r²SCAN predicts that Li<sub>2</sub>GeS<sub>3</sub> [Cmc2<sub>1</sub>, orthorhombic] has a shear modulus of 18 GPa and a Young's modulus of elasticity of 46 GPa.
r²SCAN gives Mg<sub>4</sub>LaSi<sub>2</sub> [P4<sub>2</sub>/mnm, tetragonal] a shear modulus of 44.1 GPa, a Young's modulus of elasticity of 106 GPa, a negative ratio of transverse to axial strain of 0.20, a calculated density of 3.18 g/cc, a bulk modulus (K) of 59.5 GPa and a universal anisotropy factor A<sub>U</sub> of 0.04.
r²SCAN gives Pd<sub>2</sub>Ta<sub>5</sub> [I4/mmm, tetragonal] a shear modulus of 73.6 GPa, a Young's modulus of elasticity of 198 GPa, a negative ratio of transverse to axial strain of 0.34, a calculated density of 15.5 g/cc, a bulk modulus (K) of 209 GPa and a universal anisotropy factor A<sub>U</sub> of 0.51.
r2SCAN+rVV10 predicts that Pd<sub>5</sub>CuTe<sub>8</sub> [F-43m, cubic] has a shear modulus of 16.9 GPa, a Young's modulus of elasticity of 47.4 GPa, a negative ratio of transverse to axial strain of 0.40, a calculated density of 7.72 g/cc, a bulk modulus (K) of 80.6 GPa and a universal anisotropy factor A<sub>U</sub> of 0.02.